{"formula": "hexagonal strontium nickelate", "xc": "DFT-r2SCAN", "total spin moment [μB per formula unit]": 0.00}
{"formula": "CaIr2In7", "sg": "I4/mmm, tetragonal", "xc": "DFT-r2SCAN", "net moment per formula unit [μB]": 0.00}
{"formula": "Mg3V5O4(BO3)4", "sg": "P1, triclinic", "xc": "r2SCAN+U", "net magnetic moment [μB/formula unit]": 0.00}
{"formula": "Cr2(PO4)3", "sg": "R-3, rhombohedral", "xc": "r2SCAN+U", "net magnetic moment [μB per formula unit]": 3.00}
{"formula": "C4H14F2CoN2O6", "sg": "P2_1/c, monoclinic", "xc": "PBEsol+SOC", "remark": "another spin order may be lower", "magnetic moment [μB per formula unit]": 3.00}
{"formula": "La2Pd7Au3", "sg": "R3m, rhombohedral", "xc": "r2SCAN+rVV10", "magnetic moment [μB per formula unit]": 0.00}
{"formula": "Co9Al2Ga", "sg": "Immm, orthorhombic", "xc": "DFT-r2SCAN", "remark": "another spin order may be lower", "net moment per formula unit [μB]": 14.71}
{"formula": "tin tetrahydride", "sg": "Fd-3m, cubic", "xc": "rev-vdW-DF2", "magnetic moment [μB/formula unit]": 0.00}
{"formula": "copper(I) hexafluoroarsenate", "sg": "C2/m, monoclinic", "xc": "DFT-r2SCAN", "magnetic moment [μB/formula unit]": 0.00}
{"formula": "LiVSiO4", "sg": "P4_122, tetragonal", "xc": "r2SCAN+U", "net magnetic moment [μB per formula unit]": 0.00}
{"formula": "PuGe", "sg": "Pnma", "xc": "rVV10", "remark": "another spin order may be lower", "net moment [μB per formula unit]": 5.83}
{"formula": "LaBeAl3", "sg": "I4mm, tetragonal", "xc": "DFT-r2SCAN", "total spin moment [μB/formula unit]": 0.00}
{"formula": "YbMn2Sb2", "sg": "P-3m1, trigonal", "xc": "DFT-r2SCAN", "remark": "not the ground state", "magnetic moment per formula unit [μB]": 9.57}
{"formula": "disodium peroxide", "sg": "P-62m, hexagonal", "xc": "DFT-HSE06", "magnetic moment per formula unit [μB]": 0.00}
{"formula": "FeNiI4", "sg": "P21/m", "xc": "DFT-r2SCAN", "remark": "another spin order may be lower", "magnetic moment [μB per formula unit]": 6.0}
{"formula": "HgIn2Se3", "sg": "P3m1, trigonal", "xc": "r2SCAN+rVV10", "magnetic moment per formula unit [μB]": 0.00}
{"formula": "Cu16GaB15Se32", "sg": "I-4, tetragonal", "xc": "r2SCANh", "net moment [μB per formula unit]": 0.00}
{"formula": "NaPuCl4", "sg": "P4/mmm, tetragonal", "xc": "r2SCAN+U", "total spin moment [μB/formula unit]": 5.00}
{"formula": "Ni15Ge4Si", "sg": "P4/mmm", "xc": "DFT-r2SCAN", "total spin moment [μB/formula unit]": 0.57}
{"formula": "L12 CrPt3", "sg": "Pm-3m", "xc": "DFT-r2SCAN", "magnetic moment [μB per formula unit]": 3.04}
{"formula": "TiW2O7", "sg": "P-1, triclinic", "xc": "HSE06+D3", "remark": "the magnetic order is undecided", "total magnetic moment per formula unit [μB]": 2.0}
{"formula": "FePtPdCu", "sg": "F222, orthorhombic", "xc": "optPBE-vdW", "remark": "another spin order may be lower", "net magnetic moment per formula unit [μB]": 3.81}
{"formula": "Heusler TiCo2Al", "sg": "Fm-3m, cubic", "xc": "DFT-PBEsol", "magnetic moment [μB/formula unit]": 0.97}
{"formula": "CoPt3", "sg": "P4/nmm, tetragonal", "xc": "r2SCAN-L", "remark": "another spin order may be lower", "magnetic moment [μB/formula unit]": 2.28}
{"formula": "DyNiPtO4", "sg": "P1, triclinic", "xc": "r2SCAN+U", "remark": "4f moments left out", "magnetic moment [μB/formula unit]": 0.22}
{"formula": "dipotassium pentafluoroaluminate", "sg": "P4/mmm, tetragonal", "xc": "r2SCAN0", "magnetic moment [μB/formula unit]": 0.00}
{"formula": "Li2BaTcCl8", "sg": "P-1, triclinic", "xc": "r2SCAN+rVV10", "net magnetic moment [μB per formula unit]": 0.00}
{"formula": "Zr2CrMnFe2", "sg": "Cmcm, orthorhombic", "xc": "WC", "remark": "doubtful; another spin order may be lower", "net magnetic moment per formula unit [μB]": 2.84}
{"formula": "CdI2-type vanadium(IV) telluride", "xc": "DFT (LDA)", "total spin moment per formula unit [μB]": 0.00}
{"formula": "C15 NpFe2", "sg": "Fd-3m", "xc": "DFT-r2SCAN", "total magnetic moment [μB/formula unit]": 0.1}
{"formula": "URh2Ge2", "sg": "Fmmm, orthorhombic", "xc": "DFT-PBEsol", "net moment per formula unit [μB]": 0.00}
{"formula": "MoTlO4", "sg": "Cmmm, orthorhombic", "xc": "DFT-PBEsol", "remark": "another spin order may be lower", "magnetic moment [μB/formula unit]": 0.80}